First-principles data

Na3LaNd2S6 in #12 was studied in r²SCAN+rVV10, where its unit cell volume equals 585.8 Å³ and its number of atoms in the cell equals 24.
Na4LiCoF8 in #65 was studied in r²SCAN+U, where its conventional cell volume equals 371.6 Å³ and its number of formula units Z equals 2.
Ba2NiRh3Sn4 in #115 was studied in r2SCAN meta-GGA, where its unit cell volume (Z = 1) equals 232.1 Å³.
Within MACE-MPA-0 (machine-learned potential), simple cubic Bi in Pm-3m is found to have a unit-cell volume of 35.11 Å³ and a number of atoms in the cell of 1.
InGaTe3 in Cm was studied in PET-MAD-S 1.6 (machine-learned potential) (remark: doubtful: it relaxed to a cell whose proportions differ from the given one's by over 8%), where its unit cell volume (Z = 4) equals 649.3 Å³.
HfSn2S5Se in #8 was studied in PBE+D3(BJ), where its unit cell volume equals 412.3 Å³ and its number of formula units Z equals 2.
SnPb2ZnSeTe3 in #6 was studied in DFT-LDA, where its unit cell volume (Z = 1) equals 233.6 Å³ and its volume per atom equals 29.21 Å³.
Within r2SCAN meta-GGA, Cu4AgAu in #216 is found to have a unit cell volume (24 atoms) of 323.8 Å³ and a volume per atom of 13.49 Å³.